DFT results

BiO3Sr (space group R-3c, #167) by r²SCAN => ε2 at 3 eV excluding the intraband (Drude) term 2.5, ε2 at 5 eV excluding the intraband (Drude) term 3.8
Cr6RhIr5 (space group Immm) by r²SCAN => Cr-site μ_spin magnitude (incl. SOC) 2.67 μB
RuSb2 (010) [Pnnm]/ScNiSb (110) [F-43m] interface by r2SCAN+rVV10 => work of separation per unit area 1.80 J/m2, shortest film–substrate distance 2.48 Å, dipole-induced potential shift at the interface 0.708 eV
amorphous arsenic-antimony-tellurium-selenium (17 at.% As, 13 at.% Sb, 26 at.% Te and 44 at.% Se) by r2SCAN+rVV10 (remark: a learned potential made the glass; its conductivities tend to be high) => glass-limit thermal conductivity at 300 K from Cahill's formula 0.25 W/m·K, Cahill-Pohl minimum thermal conductivity at high temperature 0.25 W/m·K, longitudinal sound velocity 2.17 km/s, transverse speed of sound 1.14 km/s
Bi3Er5 (space group Pnma, #62) by r2SCAN+rVV10 => DOS(EF) 0.66 per eV per atom
MoNb4Ta2 (space group P-1, #2) by r²SCAN => ⟨q_Bader⟩(Ta) -0.01 e, ⟨q_Bader⟩(Nb) 0.14 e, ⟨q_Bader⟩(Mo) -0.56 e
Sr4Sn2Si3Ge (space group Cm) by r²SCAN => average distance from Ge to its 2 nearest neighbors 2.452 Å, average distance from Si to its 2 nearest neighbors 2.400 Å
AgIn12Mg3 (space group P4/mmm, #123) by r²SCAN => real part of the relative permittivity at 633 nm -41, imaginary part of the dielectric constant at a wavelength of 633 nm 17